First-principles data

| compound | symmetry | method | result |
|---|---|---|---|
| Sr5O4 | P4/nmm | r2SCAN meta-GGA | unit-cell volume (Z = 4) 736.6 Å³ |
| Ti$_{3}$Ru$_{3}$Ir$_{2}$PtSn$_{3}$ | Imm2 | GGA-PBEsol | volume of the conventional unit cell 370.9 Å³; number of atoms in the cell 24 |
| LiBSe$_{2}$ | R3m | GGA-PBE | unit cell volume (hexagonal axes) 222.5 Å³; number of atoms in the cell 12 |
| h-yttrium orthoferrite | P6$_{3}$/mmc | r2SCAN+rVV10 | cell volume (10 atoms) 124.4 Å³ |